DFT results

r2SCAN run on Li2NbOF5 (C2) finished: electron effective mass m_n* (density of states) = 23 m0, N_C (300 K) = 2.8e+21 per cm³, CB1–CB2 separation = 0.76 eV, valence-band hole effective mass = 18 m0, m*_DOS,h = 17 m0, effective density of states for holes at T = 300 K = 1.7e+21 per cm³
r²SCAN+rVV10 run on Rb2PaCl4F2 (C2/m) finished: electron effective mass m_n* (density of states) = 10 m0, N_C (300 K) = 8.1e+20 per cm³, CB1–CB2 separation within the CBM spin channel = 0.01 eV, energy distance to the bottom of the conduction band of opposite spin = 0.40 eV, m*_DOS,h = 22 m0, effective density of states for holes at T = 300 K = 2.6e+21 per cm³
r²SCAN+U run on Sr3MnO5 (I4/mcm) finished: electron effective mass m_n* (density of states) = 28 m0, N_C (300 K) = 3.6e+21 per cm³, CB1–CB2 separation within the CBM spin channel = 0.00 eV, valence-band hole effective mass = 3.6 m0, m*_DOS,h = 4.9 m0, effective density of states for holes at T = 300 K = 2.7e+20 per cm³
r²SCAN+rVV10 run on CsTlAg2Cl4 (I222) finished: electron effective mass m_n* (density of states) = 1.3 m0, N_C (300 K) = 3.7e+19 per cm³, CB1–CB2 separation = 1.30 eV, valence-band hole effective mass = 0.79 m0, m*_DOS,h = 0.90 m0, effective density of states for holes at T = 300 K = 2.1e+19 per cm³
r2SCAN run on Pb2CuNpO8 (C2/m) finished: electron effective mass m_n* (density of states) = 1.7 m0, N_C (300 K) = 5.8e+19 per cm³, CB1–CB2 separation within the CBM spin channel = 0.47 eV, valence-band hole effective mass = 3.3 m0, m*_DOS,h = 4.8 m0, effective density of states for holes at T = 300 K = 2.6e+20 per cm³
r²SCAN+rVV10 run on Ge2Sb2Se5 (P-3m1) finished: electron effective mass m_n* (density of states) = 0.21 m0, N_C (300 K) = 2.4e+18 per cm³, CB1–CB2 separation = 0.41 eV, valence-band hole effective mass = 0.21 m0, m*_DOS,h = 0.21 m0, effective density of states for holes at T = 300 K = 2.4e+18 per cm³
r2SCAN run on Gd2OSeF2 (P63/m) finished: electron effective mass m_n* (density of states) = 27 m0, N_C (300 K) = 3.5e+21 per cm³, CB1–CB2 separation within the CBM spin channel = 0.00 eV, valence-band hole effective mass = 2.1 m0, m*_DOS,h = 5.0 m0, effective density of states for holes at T = 300 K = 2.8e+20 per cm³
r2SCAN run on Sr3MoO6 (P1) finished: electron effective mass m_n* (density of states) = 2.5 m0, N_C (300 K) = 1e+20 per cm³, CB1–CB2 separation = 0.05 eV, m*_DOS,h = 12 m0, effective density of states for holes at T = 300 K = 1.1e+21 per cm³, energy offset between the first and second valence bands = 0.06 eV
r2SCAN run on Na4CrRh3S8 (R-3m) finished: electron effective mass m_n* (density of states) = 0.89 m0, N_C (300 K) = 2.1e+19 per cm³, CB1–CB2 separation within the CBM spin channel = 0.05 eV, valence-band hole effective mass = 3.1 m0, m*_DOS,h = 6.5 m0, effective density of states for holes at T = 300 K = 4.2e+20 per cm³
r²SCAN+rVV10 run on Cs2CdNp2S6 (C2/m) finished: electron effective mass m_n* (density of states) = 9.6 m0, N_C (300 K) = 7.5e+20 per cm³, CB1–CB2 separation within the CBM spin channel = 0.02 eV, valence-band hole effective mass = 13 m0, m*_DOS,h = 13 m0, effective density of states for holes at T = 300 K = 1.2e+21 per cm³
r²SCAN+rVV10 run on CsRb4CuP2 (P63/mmc) finished: electron effective mass m_n* (density of states) = 0.31 m0, N_C (300 K) = 4.3e+18 per cm³, CB1–CB2 separation = 0.66 eV, valence-band hole effective mass = 3.0 m0, m*_DOS,h = 5.0 m0, effective density of states for holes at T = 300 K = 2.8e+20 per cm³
r2SCAN run on RbTbMo2O8 (P-3m1) finished: electron effective mass m_n* (density of states) = 2.8 m0, N_C (300 K) = 1.2e+20 per cm³, CB1–CB2 separation = 0.00 eV, valence-band hole effective mass = 4.0 m0, m*_DOS,h = 11 m0, effective density of states for holes at T = 300 K = 8.7e+20 per cm³
r²SCAN+U run on ZnNiF4 (P-1) finished: electron effective mass m_n* (density of states) = 0.64 m0, N_C (300 K) = 1.3e+19 per cm³, CB1–CB2 separation within the CBM spin channel = 0.24 eV, valence-band hole effective mass = 7.1 m0, m*_DOS,h = 12 m0, effective density of states for holes at T = 300 K = 1e+21 per cm³
r²SCAN+rVV10 run on ordered Sr0.5Ca0.5CeAs2 (P2/m) finished: electron effective mass m_n* (density of states) = 21 m0, N_C (300 K) = 2.5e+21 per cm³, CB1–CB2 separation = 0.03 eV, valence-band hole effective mass = 1.4 m0, m*_DOS,h = 2.1 m0, effective density of states for holes at T = 300 K = 7.9e+19 per cm³
r²SCAN+rVV10 run on (C4N2S6F4)(AsF6)2 (P-1) finished: electron effective mass m_n* (density of states) = 6.8 m0, N_C (300 K) = 4.4e+20 per cm³, CB1–CB2 separation = 1.50 eV, valence-band hole effective mass = 9.1 m0, m*_DOS,h = 9.7 m0, effective density of states for holes at T = 300 K = 7.6e+20 per cm³
r2SCAN run on Pb3IrO7 (Cmcm) finished: electron effective mass m_n* (density of states) = 2.1 m0, N_C (300 K) = 7.8e+19 per cm³, CB1–CB2 separation within the CBM spin channel = 0.20 eV, valence-band hole effective mass = 0.89 m0, m*_DOS,h = 3.3 m0, effective density of states for holes at T = 300 K = 1.5e+20 per cm³
r²SCAN+rVV10 run on Rb2AgAu3I8 (C2/c) finished: electron effective mass m_n* (density of states) = 1.2 m0, N_C (300 K) = 3.2e+19 per cm³, CB1–CB2 separation = 0.12 eV, valence-band hole effective mass = 1.1 m0, m*_DOS,h = 3.0 m0, effective density of states for holes at T = 300 K = 1.3e+20 per cm³
r²SCAN+rVV10 run on ordered Rb1.5K0.5AuBi (Pm) finished: electron effective mass m_n* (density of states) = 0.35 m0, N_C (300 K) = 5.2e+18 per cm³, CB1–CB2 separation = 0.14 eV, valence-band hole effective mass = 2.0 m0, m*_DOS,h = 3.8 m0, effective density of states for holes at T = 300 K = 1.9e+20 per cm³
r2SCAN run on BaYMgNbO6 (P1) finished: electron effective mass m_n* (density of states) = 4.7 m0, N_C (300 K) = 2.5e+20 per cm³, CB1–CB2 separation = 0.25 eV, valence-band hole effective mass = 3.6 m0, m*_DOS,h = 4.5 m0, effective density of states for holes at T = 300 K = 2.4e+20 per cm³
r2SCAN run on BiGaO3 (R3c) finished: electron effective mass m_n* (density of states) = 1.2 m0, N_C (300 K) = 3.2e+19 per cm³, CB1–CB2 separation = 1.42 eV, valence-band hole effective mass = 2.1 m0, m*_DOS,h = 8.2 m0, effective density of states for holes at T = 300 K = 5.9e+20 per cm³
r2SCAN run on KAg2GaF6 (P21/c) finished: electron effective mass m_n* (density of states) = 0.52 m0, N_C (300 K) = 9.3e+18 per cm³, CB1–CB2 separation = 2.13 eV, valence-band hole effective mass = 9.7 m0, m*_DOS,h = 10 m0, effective density of states for holes at T = 300 K = 7.9e+20 per cm³
r²SCAN+rVV10 run on C11H16N2O3 (P-1) finished: electron effective mass m_n* (density of states) = 21 m0, N_C (300 K) = 2.3e+21 per cm³, CB1–CB2 separation = 0.00 eV, valence-band hole effective mass = 3.8 m0, m*_DOS,h = 7.3 m0, effective density of states for holes at T = 300 K = 5e+20 per cm³
r²SCAN+rVV10 run on SrSn3I8 (R-3m) finished: electron effective mass m_n* (density of states) = 0.55 m0, N_C (300 K) = 1e+19 per cm³, CB1–CB2 separation = 0.53 eV, valence-band hole effective mass = 1.0 m0, m*_DOS,h = 2.8 m0, effective density of states for holes at T = 300 K = 1.2e+20 per cm³
r2SCAN run on KScS2 (R-3m) finished: electron effective mass m_n* (density of states) = 2.0 m0, N_C (300 K) = 6.9e+19 per cm³, CB1–CB2 separation = 1.51 eV, valence-band hole effective mass = 0.74 m0, m*_DOS,h = 1.6 m0, effective density of states for holes at T = 300 K = 5.1e+19 per cm³